According to HSE06 hybrid DFT, Rb$_2$KInI$_4$ (space group P2/m) has a unit cell volume of 384.9 Å³ and a number of formula units Z of 1. At the vdW-DF3-opt1 level, Zr$_3$C$_2$As (space group P6$_3$/mmc) shows a volume of the unit cell (12 atoms) of 180.5 Å³ and a volume per atom of 15.04 Å³. According to PET-OMAD-S (machine-learned potential), Ge3Si3N8 (space group Pm) has a volume of the conventional unit cell of 159.7 Å³ and a number of formula units Z of 1. At the r2SCAN+SOC level, SrPdCu4 (space group P-6m2) shows a unit-cell volume (Z = 1) of 97.16 Å³. At the r2SCAN meta-GGA level, Cu$_2$PSe$_3$ (space group Imm2) shows a unit cell volume (12 atoms) of 246.6 Å³. According to r2SCAN+rVV10, C12H13N3O5 (space group P-1) has a volume of the unit cell (Z = 2) of 578.2 Å³. According to r2SCAN+rVV10, Rb$_2$CdBr$_2$F$_2$ (space group I4/mmm) has a volume of the unit cell of 345.9 Å³, a number of atoms in the cell of 14 and a volume per atom of 24.71 Å³. According to r2SCAN meta-GGA, Sr3Tm2Si5 (space group P21/m) has a unit cell volume (Z = 4) of 994.8 Å³. According to HISS, BaSrCuGe (space group R3m) has a unit-cell volume (hexagonal axes) of 442.4 Å³ and a number of formula units Z of 3. According to DFT (PBE), germanium disulfide (space group Pm) has a conventional cell volume of 319.8 Å³, a number of atoms in the cell of 12 and a volume per atom of 26.65 Å³. At the DFT (PBEsol) level, TaNb$_2$V$_3$N$_6$ (space group Pm) shows a cell volume V of 115.0 Å³, a number of formula units Z of 1 and a volume per atom of 9.583 Å³. According to DFT (PBEsol), Sn$_5$Te$_4$ (space group I4/mmm) has a cell volume V (Z = 2) of 565.5 Å³.